PET-OMAD-S (machine-learned potential) gives In3Ga5Sb8 (R3m) a volume of the conventional unit cell (hexagonal axes, 48 atoms) of 1478 Å³.
PBEsol gives trigonal Ba2CaNb3O9 (P-3m1) a unit-cell volume of 198.1 Å³ and a number of formula units Z of 1.